First-principles data

Formula, Space group, Functional, Result
hexagonal LaNiHgH₂, P6₃/mmc, r2SCAN, unit cell volume 147.9 Å³; number of atoms in the cell 10
triclinic Mg₃Si₄O₁₀(OH)₂, P-1, r2SCAN+rVV10, cell volume V (Z = 1) 221.8 Å³
tetragonal CaSnSe₂, P4/mmm, MS2, unit cell volume 105.7 Å³; number of formula units Z 1
tetragonal U₂RhIn₈, P4/mmm, r2SCAN, volume of the conventional unit cell (Z = 1) 262.0 Å³